Simulation summary

[DFT (r2SCAN)] Ir9Si5 [P-3m1, No. 164]: logarithmic average phonon frequency ω_log in r2SCAN = 14.3 meV, defect-free London length λ_L with the r2SCAN functional = 38 nm, intrinsic coherence length ξ_0 from r²SCAN = 374 nm, Fermi-surface variation of the superconducting energy gap Δ calculated with r2SCAN = 66 %, λ_ep⟨(ħω)²⟩ with the r²SCAN functional = 224 meV²